As4Te5 (space group P21/m) by optPBE-vdW -> ΔH_f 0.1 eV atom⁻¹
Zr3CoNiPdAl3 (space group P-6) by DFT-r2SCAN -> principal component of the electric field gradient at the zirconium site 3.94 ×10²¹ V/m², η_Q(Zr) 0.16, magnitude of C_Q(Zr) 16.8 MHz, position of the highest-frequency peak in the zirconium NQR spectrum 5.01 MHz, principal component of the electric field gradient at the cobalt site 7.94 ×10²¹ V/m², η_Q(Co) 0.01
CsNaTe (space group P4/nmm), Na vacancy (V_Na), in the growth regime where the defect forms most readily by r²SCAN+rVV10 with HSE06 band edges (remark: further charges may be stable) -> E_f(q = 0, E_F = E_VBM) 1.02 eV, E_f(q = -1, E_F = E_VBM) 1.79 eV
ordered Hf1.5Ti0.5Rh (space group P4/mmm) by DFT-r2SCAN -> G 56.7 GPa, modulus of elasticity in tension 151 GPa, lateral contraction ratio ν 0.34, volumetric mass density 12.1 g/cc, modulus of hydrostatic compression 154 GPa, universal anisotropy index A^U 0.08
P-3m1 La2O2S(0001) on P-3m1 Ge2Sb2Te5(0001) by r²SCAN+rVV10 with HSE06 band edges -> valence band offset (La2O2S relative to Ge2Sb2Te5) -0.96 eV, conduction band offset (La2O2S relative to Ge2Sb2Te5) 2.79 eV
Mg4Hf4Cu3AgCd4 (space group P-43m) by PET-MAD-S 1.6 (machine-learned potential) -> polycrystalline longitudinal sound velocity 4.095 km/s, transverse acoustic velocity v_T in polycrystalline form 2.090 km/s, Debye temperature from elastic constants 264.7 K
Ca2Co (space group I4/mmm) by DFT-r2SCAN (remark: With all its spins parallel, the crystal lies 106 meV per spin above this order in r2SCAN, which is far more than in the model. So its spins don't follow the model, and none of these values can be relied on) -> T_N 455 K, MFA critical temperature T_c 535 K, magnon bandwidth W 359 meV
HfRu contact to InAlP2(001) by DFT-r2SCAN -> interfacial energy per unit area (γ_int) 0.80 J/m^2